Computed values

crystal  symmetry  method  result
cubic SrMn7O12  -  PBEsol+DMFT at 600 K, paramagnetic  largest equal-time local moment along one axis in DMFT 4.03 μ_B; max. long-lived local moment mz (DMFT, PM phase) 3.95 μ_B; gap in the paramagnetic DMFT spectral function 0.0 eV
triclinic sodium nickel oxide Na4Ni5O10  P-1  r2SCAN+DMFT at 600 K, paramagnetic  largest equal-time local moment along one axis in DMFT 1.86 μ_B; max. long-lived local moment mz (DMFT, PM phase) 1.81 μ_B
orthorhombic magnesium nickel tin oxide MgNiSnO4  Imma  r2SCAN+DMFT at 600 K, paramagnetic  largest equal-time local moment along one axis in DMFT 1.91 μ_B; max. long-lived local moment mz (DMFT, PM phase) 1.88 μ_B; gap in the paramagnetic DMFT spectral function 3.3 eV
MnTiO3  R3c  r2SCAN+DMFT at 600 K, paramagnetic  largest equal-time local moment along one axis in DMFT 4.84 μ_B; max. long-lived local moment mz (DMFT, PM phase) 4.82 μ_B